r2SCAN+SOC gives conduction electrons in holmium selenide (HoSe2) (P4/nmm, tetragonal) (remark: The undoped crystal's own electrons and holes change the coefficient by 10 μV/K or more up to 10²¹ per cm³ at 300 K, up to 10²¹ at 600 K and up to 10²¹ at 900 K, and the second set's often at heavier doping and lower temperature too. Those values, of which some even have their sign reversed, hang on the overlap, and on giving electrons and holes the same relaxation time. r2SCAN can close a real gap) a Seebeck coefficient at 600 K (doping 1e+18 per cm³) of 1 μV/K, a Seebeck coefficient at 600 K (doping 1e+19 per cm³) of 1 μV/K, a Seebeck coefficient at 600 K (doping 1e+20 per cm³) of 1 μV/K and a Seebeck coefficient at 600 K (doping 1e+21 per cm³) of 2 μV/K. HSE06+SOC predicts that holes in SrTi2O5 (Cmcm) has a Seebeck coefficient at 600 K (doping 1e+18 per cm³) of 702 μV/K, a Seebeck coefficient at 600 K (doping 1e+19 per cm³) of 504 μV/K, a Seebeck coefficient at 600 K (doping 1e+20 per cm³) of 306 μV/K and a Seebeck coefficient at 600 K (doping 1e+21 per cm³) of 125 μV/K. HSE06+SOC predicts that free holes in calcium platinum oxide (Ca2Pt3O8) (R-3m, rhombohedral) has a Seebeck coefficient at 600 K (doping 1e+18 per cm³) of 732 μV/K, a Seebeck coefficient at 600 K (doping 1e+19 per cm³) of 534 μV/K, a Seebeck coefficient at 600 K (doping 1e+20 per cm³) of 337 μV/K and a Seebeck coefficient at 600 K (doping 1e+21 per cm³) of 149 μV/K. HSE06+SOC gives free holes in calcium copper scandium telluride (CaCuScTe3) (P2_1/m, monoclinic) a Seebeck coefficient at 600 K (doping 1e+18 per cm³) of 533 μV/K, a Seebeck coefficient at 600 K (doping 1e+19 per cm³) of 343 μV/K, a Seebeck coefficient at 600 K (doping 1e+20 per cm³) of 173 μV/K and a Seebeck coefficient at 600 K (doping 1e+21 per cm³) of 44 μV/K. r2SCAN+SOC predicts that conduction electrons in lithium platinum silicide (Li4Pt3Si) (R32, rhombohedral) (remark: The undoped crystal's own electrons and holes change the coefficient by 10 μV/K or more up to 10²¹ per cm³ at 300 K, up to 10²¹ at 600 K and up to 10²¹ at 900 K, and the second set's often at heavier doping and lower temperature too. Those values, of which some even have their sign reversed, hang on the overlap, and on giving electrons and holes the same relaxation time. HSE06 gives these bands no gap) has a Seebeck coefficient at 600 K (doping 1e+18 per cm³) of 2 μV/K, a Seebeck coefficient at 600 K (doping 1e+19 per cm³) of 2 μV/K, a Seebeck coefficient at 600 K (doping 1e+20 per cm³) of 2 μV/K and a Seebeck coefficient at 600 K (doping 1e+21 per cm³) of 0 μV/K. HSE06+SOC gives conduction electrons in hafnium titanium oxide (HfTi3O8) (P-1, triclinic) (remark: The electrons are so heavy that they may hop rather than move in bands, which the calculation assumes) a Seebeck coefficient at 600 K (doping 1e+18 per cm³) of -822 μV/K, a Seebeck coefficient at 600 K (doping 1e+19 per cm³) of -623 μV/K, a Seebeck coefficient at 600 K (doping 1e+20 per cm³) of -425 μV/K and a Seebeck coefficient at 600 K (doping 1e+21 per cm³) of -228 μV/K. HSE06+SOC predicts that free holes in Ba3AsN (C2/m, monoclinic) has a Seebeck coefficient at 600 K (doping 1e+18 per cm³) of 473 μV/K, a Seebeck coefficient at 600 K (doping 1e+19 per cm³) of 282 μV/K, a Seebeck coefficient at 600 K (doping 1e+20 per cm³) of 137 μV/K and a Seebeck coefficient at 600 K (doping 1e+21 per cm³) of 92 μV/K. r2SCAN+SOC gives free holes in Ba5P2O2 (Ima2, orthorhombic) a Seebeck coefficient at 600 K (doping 1e+18 per cm³) of 710 μV/K, a Seebeck coefficient at 600 K (doping 1e+19 per cm³) of 512 μV/K, a Seebeck coefficient at 600 K (doping 1e+20 per cm³) of 314 μV/K and a Seebeck coefficient at 600 K (doping 1e+21 per cm³) of 123 μV/K. HSE06+SOC predicts that electrons in ZrW2O8 (P-3m1) has a Seebeck coefficient at 600 K (doping 1e+18 per cm³) of -634 μV/K, a Seebeck coefficient at 600 K (doping 1e+19 per cm³) of -436 μV/K, a Seebeck coefficient at 600 K (doping 1e+20 per cm³) of -250 μV/K and a Seebeck coefficient at 600 K (doping 1e+21 per cm³) of -106 μV/K. r2SCAN+SOC predicts that free holes in trigonal YOF has a Seebeck coefficient at 600 K (doping 1e+18 per cm³) of 788 μV/K, a Seebeck coefficient at 600 K (doping 1e+19 per cm³) of 590 μV/K, a Seebeck coefficient at 600 K (doping 1e+20 per cm³) of 392 μV/K and a Seebeck coefficient at 600 K (doping 1e+21 per cm³) of 195 μV/K. r2SCAN+SOC gives free holes in yttrium aluminum oxide (Y3AlO6) (Cmc2_1, orthorhombic) a Seebeck coefficient at 600 K (doping 1e+18 per cm³) of 720 μV/K, a Seebeck coefficient at 600 K (doping 1e+19 per cm³) of 522 μV/K, a Seebeck coefficient at 600 K (doping 1e+20 per cm³) of 324 μV/K and a Seebeck coefficient at 600 K (doping 1e+21 per cm³) of 130 μV/K. HSE06+SOC gives conduction electrons in strontium calcium magnesium selenide (Sr2CaMgSe4) (P2/m, monoclinic) a Seebeck coefficient at 600 K (doping 1e+18 per cm³) of -570 μV/K, a Seebeck coefficient at 600 K (doping 1e+19 per cm³) of -374 μV/K, a Seebeck coefficient at 600 K (doping 1e+20 per cm³) of -193 μV/K and a Seebeck coefficient at 600 K (doping 1e+21 per cm³) of -65 μV/K.